Q: What does PET-OMat-S (machine-learned potential) give for Ga3AsSb2 in P3m1?
A: The unit cell volume (6 atoms) is 167.7 Å³.

Task: estimate the GGA-PBEsol result for Ta2Au in I4/mcm.
Answer: unit cell volume (12 atoms) 213.9 Å³

Task: estimate the GGA-PBEsol result for orthorhombic RbLiZnTeS in C222_1, #20 (remark: doubtful: it relaxed to a cell whose proportions differ from the given one's by over 8%).
Answer: unit cell volume 506.4 Å³ and number of formula units Z 4

Q: What does r²SCAN give for Y2Mo3O12 in Pba2?
A: The unit cell volume is 1132 Å³ and the number of atoms in the cell is 68.

Task: estimate the MACE-MPA-0 (machine-learned potential) result for rocksalt TiC.
Answer: unit cell volume (Z = 4) 81.32 Å³

Task: estimate the GGA-PBEsol result for Rh2O3(II)-type Ga2O3.
Answer: unit cell volume (Z = 4) 189.4 Å³

Q: What does PET-OMat-S+D3(BJ) (machine-learned potential) give for monoclinic AgInCl4 in C2/m, #12?
A: The unit cell volume (Z = 2) is 301.4 Å³ and the volume per atom is 25.12 Å³.

Q: What does HSE give for monoclinic CdHgTeSe in Cm, #8?
A: The unit cell volume (16 atoms) is 514.3 Å³.